DFT results

- Mg2AgAlS4 (Ama2): HSE06 ρ_calc 2.934 g/cc, mean nearest-neighbour distance 2.329 Å, unit-cell parameter a 7.906 Å, lattice parameter b 7.873 Å, cell parameter along the c axis 11.34 Å
- Mg18Hg17SnS36 (C2): r²SCANh ρ_calc 4.86 g/cc, formation energy with respect to competing phases 49 meV atom⁻¹
- lithium orthotitanate (Cmcm, No. 63): r2SCAN ρ_calc 2.61 g/cc, formation energy with respect to competing phases -5 meV atom⁻¹, cohesive energy Ec 5.07 eV atom⁻¹
- ruthenium trioxide (Immm, No. 71): r²SCAN+rVV10 ρ_calc 5.23 g/cc, formation energy with respect to competing phases 52 meV atom⁻¹, cohesive energy Ec 4.71 eV atom⁻¹, DOS at EF 0.37 per eV per atom